First-principles data

We ran DFT (PBEsol) on tetragonal MgZnO2 [P-4m2, No. 115] (+1.6% biaxial strain parallel to (100)) and found that its lattice constant c is 4.553 Å, its density is 4.200 g/cm³, its mean distance to the nearest neighbour is 1.980 Å, its shortest distance from Zn to its first shell of neighbours is 1.988 Å, its longest distance from Zn to its first shell of neighbours is 1.993 Å and its strain normal to the (100) plane is -1.423 %.